r2SCAN+rVV10 predicts that Sn-119 Moessbauer spectrometry of tetragonal CsRbSnCl4 [I4mm, tetragonal] has an isomer shift against CaSnO3 or SnO2 (Sn) of 4.22 mm/s, a quadrupole splitting (Sn) of 0.10 mm/s, a field gradient Vzz (Sn) of -1.18 ×10²¹ V/m² and a field gradient's asymmetry (Sn) of 0.00.
DFT-r2SCAN gives Sn-119 Moessbauer spectrometry of monoclinic Bi2NiSnO6 [P21/c, monoclinic] an isomer shift against CaSnO3 or SnO2 (Sn) of 0.22 mm/s, a quadrupole splitting (Sn) of -0.15 mm/s, a field gradient Vzz (Sn) of 1.69 ×10²¹ V/m² and a field gradient's asymmetry (Sn) of 0.77.
DFT-r2SCAN predicts that Sn-119 Moessbauer spectrometry of monoclinic AuSnP2 [C2/m, monoclinic] has an isomer shift against CaSnO3 or SnO2 (Sn) of 2.75 mm/s, a quadrupole splitting (Sn) of -0.83 mm/s, a field gradient Vzz (Sn) of 9.60 ×10²¹ V/m² and a field gradient's asymmetry (Sn) of 0.51.
DFT-r2SCAN predicts that the 119Sn Mössbauer spectrum of BaAu2Sn4 [P42/mnm] has an isomer shift against CaSnO3 or SnO2 (Sn) of 2.54 mm/s, a quadrupole splitting (Sn) of 0.75 mm/s, a field gradient Vzz (Sn) of -8.88 ×10²¹ V/m² and a field gradient's asymmetry (Sn) of 0.35.
DFT-r2SCAN predicts that Sn-119 Moessbauer spectrometry of cubic Pt7Sn [Fm-3m, cubic] has an isomer shift against CaSnO3 or SnO2 (Sn) of 1.52 mm/s and a quadrupole splitting (Sn) of 0.00 mm/s.
DFT-r2SCAN gives Sn-119 Moessbauer spectrometry of trigonal Au3Sn2 [P-3m1, trigonal] an isomer shift against CaSnO3 or SnO2 (Sn) of 2.45 mm/s, a quadrupole splitting (Sn) of -0.79 mm/s, a field gradient Vzz (Sn) of 9.47 ×10²¹ V/m² and a field gradient's asymmetry (Sn) of 0.00.
r2SCAN+rVV10 gives Sn-119 Moessbauer spectrometry of rhombohedral Li2PbSnI6 [R3, rhombohedral] an isomer shift against CaSnO3 or SnO2 (Sn) of 4.01 mm/s, a quadrupole splitting (Sn) of 0.01 mm/s, a field gradient Vzz (Sn) of -0.176 ×10²¹ V/m² and a field gradient's asymmetry (Sn) of 0.00.
r2SCAN+rVV10 predicts that Sn-119 Moessbauer spectrometry of orthorhombic Na2CaSnAs2 [Pmc21, orthorhombic] has an isomer shift against CaSnO3 or SnO2 (Sn) of 2.35 mm/s, a quadrupole splitting (Sn) of 1.19 mm/s, a field gradient Vzz (Sn) of -14.1 ×10²¹ V/m² and a field gradient's asymmetry (Sn) of 0.32.
DFT-r2SCAN predicts that Sn-119 Moessbauer spectrometry of tetragonal Pt7AlSn2 [I4/mmm, tetragonal] has an isomer shift against CaSnO3 or SnO2 (Sn) of 1.41 mm/s, a quadrupole splitting (Sn) of 0.64 mm/s, a field gradient Vzz (Sn) of -7.78 ×10²¹ V/m² and a field gradient's asymmetry (Sn) of 0.00.
r2SCAN+rVV10 predicts that Sn-119 Moessbauer spectrometry of orthorhombic AgCuSn2Te4 [Fmm2, orthorhombic] has an isomer shift against CaSnO3 or SnO2 (Sn) of 2.66 mm/s, a quadrupole splitting (Sn) of -0.31 mm/s, a field gradient Vzz (Sn) of 3.49 ×10²¹ V/m² and a field gradient's asymmetry (Sn) of 0.63.
DFT-r2SCAN predicts that the 119Sn Mössbauer spectrum of Ag6Zn6Sn [Immm] has an isomer shift against CaSnO3 or SnO2 (Sn) of 2.81 mm/s, a quadrupole splitting (Sn) of -1.07 mm/s, a field gradient Vzz (Sn) of 12.7 ×10²¹ V/m² and a field gradient's asymmetry (Sn) of 0.27.
DFT-r2SCAN predicts that Sn-119 Moessbauer spectrometry of tetragonal Li2AuSn2 [I41/amd, tetragonal] has an isomer shift against CaSnO3 or SnO2 (Sn) of 2.00 mm/s, a quadrupole splitting (Sn) of -0.78 mm/s, a field gradient Vzz (Sn) of 8.66 ×10²¹ V/m² and a field gradient's asymmetry (Sn) of 0.72.
DFT-r2SCAN gives Sn-119 Moessbauer spectrometry of hexagonal Zr5Sn3Te [P63/mcm, hexagonal] an isomer shift against CaSnO3 or SnO2 (Sn) of 1.69 mm/s, a quadrupole splitting (Sn) of -0.81 mm/s, a field gradient Vzz (Sn) of 9.53 ×10²¹ V/m² and a field gradient's asymmetry (Sn) of 0.41.
DFT-r2SCAN predicts that Sn-119 Moessbauer spectrometry of tetragonal Sn2SbO6 [P42/mnm, tetragonal] has an isomer shift against CaSnO3 or SnO2 (Sn) of 0.39 mm/s, a quadrupole splitting (Sn) of -0.53 mm/s, a field gradient Vzz (Sn) of 6.17 ×10²¹ V/m² and a field gradient's asymmetry (Sn) of 0.50.
DFT-r2SCAN predicts that the 119Sn Mössbauer spectrum of Pd2CuSn [Pmmn] has an isomer shift against CaSnO3 or SnO2 (Sn) of 1.41 mm/s, a quadrupole splitting (Sn) of -0.29 mm/s, a field gradient Vzz (Sn) of 3.45 ×10²¹ V/m² and a field gradient's asymmetry (Sn) of 0.02.
DFT-r2SCAN gives Sn-119 Moessbauer spectrometry of orthorhombic ZnMnSnO4 [Imma, orthorhombic] an isomer shift against CaSnO3 or SnO2 (Sn) of 0.30 mm/s, a quadrupole splitting (Sn) of 0.84 mm/s, a field gradient Vzz (Sn) of -9.49 ×10²¹ V/m² and a field gradient's asymmetry (Sn) of 0.67.
DFT-r2SCAN gives the 119Sn Mössbauer spectrum of rock-salt SnP [Fm-3m] an isomer shift against CaSnO3 or SnO2 (Sn) of 2.42 mm/s and a quadrupole splitting (Sn) of 0.00 mm/s.
DFT-r2SCAN gives the 119Sn Mössbauer spectrum of Ba4Sn2F [I4/mmm] an isomer shift against CaSnO3 or SnO2 (Sn) of 1.98 mm/s, a quadrupole splitting (Sn) of 0.22 mm/s, a field gradient Vzz (Sn) of -2.69 ×10²¹ V/m² and a field gradient's asymmetry (Sn) of 0.00.
r2SCAN+rVV10 gives Sn-119 Moessbauer spectrometry of monoclinic Na2MnSnS4 [C2, monoclinic] an isomer shift against CaSnO3 or SnO2 (Sn) of 1.33 mm/s, a quadrupole splitting (Sn) of -0.65 mm/s, a field gradient Vzz (Sn) of 7.44 ×10²¹ V/m² and a field gradient's asymmetry (Sn) of 0.57.
DFT-r2SCAN gives the 119Sn Mössbauer spectrum of Ta3Sn [P4/mmm] an isomer shift against CaSnO3 or SnO2 (Sn) of 1.28 mm/s, a quadrupole splitting (Sn) of 0.01 mm/s, a field gradient Vzz (Sn) of -0.165 ×10²¹ V/m² and a field gradient's asymmetry (Sn) of 0.00.
r2SCAN+rVV10 gives the 119Sn Mössbauer spectrum of CaSn2As2 [R-3m] an isomer shift against CaSnO3 or SnO2 (Sn) of 2.77 mm/s, a quadrupole splitting (Sn) of 0.58 mm/s, a field gradient Vzz (Sn) of -6.98 ×10²¹ V/m² and a field gradient's asymmetry (Sn) of 0.00.
DFT-r2SCAN gives Sn-119 Moessbauer spectrometry of tetragonal MgZr2Sn [P4/mmm, tetragonal] an isomer shift against CaSnO3 or SnO2 (Sn) of 1.57 mm/s, a quadrupole splitting (Sn) of 0.71 mm/s, a field gradient Vzz (Sn) of -8.57 ×10²¹ V/m² and a field gradient's asymmetry (Sn) of 0.00.
DFT-r2SCAN gives the 119Sn Mössbauer spectrum of Rb2Au3Sn2 [P21/c] an isomer shift against CaSnO3 or SnO2 (Sn) of 1.88 mm/s, a quadrupole splitting (Sn) of 1.18 mm/s, a field gradient Vzz (Sn) of -12.9 ×10²¹ V/m² and a field gradient's asymmetry (Sn) of 0.80.
DFT-r2SCAN gives Sn-119 Moessbauer spectrometry of cubic CaLaZnSn [F-43m, cubic] an isomer shift against CaSnO3 or SnO2 (Sn) of 2.00 mm/s and a quadrupole splitting (Sn) of 0.00 mm/s.
DFT-r2SCAN predicts that the 119Sn Mössbauer spectrum of YPdSn [P-62m] has an isomer shift against CaSnO3 or SnO2 (Sn) of 1.69 mm/s, a quadrupole splitting (Sn) of -0.82 mm/s, a field gradient Vzz (Sn) of 9.48 ×10²¹ V/m² and a field gradient's asymmetry (Sn) of 0.51.
DFT-r2SCAN gives Sn-119 Moessbauer spectrometry of tetragonal Rb2BaSnO4 [I-4, tetragonal] an isomer shift against CaSnO3 or SnO2 (Sn) of 0.60 mm/s, a quadrupole splitting (Sn) of -0.70 mm/s, a field gradient Vzz (Sn) of 8.40 ×10²¹ V/m² and a field gradient's asymmetry (Sn) of 0.00.
DFT-r2SCAN predicts that Sn-119 Moessbauer spectrometry of monoclinic Rh3Sn2Sb2 [P21/c, monoclinic] has an isomer shift against CaSnO3 or SnO2 (Sn) of 1.94 mm/s, a quadrupole splitting (Sn) of -1.54 mm/s, a field gradient Vzz (Sn) of 18.0 ×10²¹ V/m² and a field gradient's asymmetry (Sn) of 0.46.
DFT-r2SCAN gives the 119Sn Mössbauer spectrum of Ba2Au3SnGe4 [P-4m2] an isomer shift against CaSnO3 or SnO2 (Sn) of 2.39 mm/s, a quadrupole splitting (Sn) of 1.41 mm/s, a field gradient Vzz (Sn) of -17.1 ×10²¹ V/m² and a field gradient's asymmetry (Sn) of 0.00.
r2SCAN+rVV10 predicts that Sn-119 Moessbauer spectrometry of trigonal Cs2SnSb2S6 [P-3, trigonal] has an isomer shift against CaSnO3 or SnO2 (Sn) of 1.17 mm/s, a quadrupole splitting (Sn) of 0.11 mm/s, a field gradient Vzz (Sn) of -1.28 ×10²¹ V/m² and a field gradient's asymmetry (Sn) of 0.00.
r2SCAN+rVV10 predicts that Sn-119 Moessbauer spectrometry of monoclinic CsRbSnTe2Se [C2/m, monoclinic] has an isomer shift against CaSnO3 or SnO2 (Sn) of 1.67 mm/s, a quadrupole splitting (Sn) of 1.02 mm/s, a field gradient Vzz (Sn) of -11.1 ×10²¹ V/m² and a field gradient's asymmetry (Sn) of 0.83.
DFT-r2SCAN predicts that Sn-119 Moessbauer spectrometry of tetragonal Nb2VSn [P42/mmc, tetragonal] has an isomer shift against CaSnO3 or SnO2 (Sn) of 1.40 mm/s, a quadrupole splitting (Sn) of -0.37 mm/s, a field gradient Vzz (Sn) of 4.14 ×10²¹ V/m² and a field gradient's asymmetry (Sn) of 0.65.
DFT-r2SCAN gives Sn-119 Moessbauer spectrometry of rhombohedral Ba2Ag15Sn2 [R-3m, rhombohedral] an isomer shift against CaSnO3 or SnO2 (Sn) of 2.27 mm/s, a quadrupole splitting (Sn) of 1.12 mm/s, a field gradient Vzz (Sn) of -13.5 ×10²¹ V/m² and a field gradient's asymmetry (Sn) of 0.00.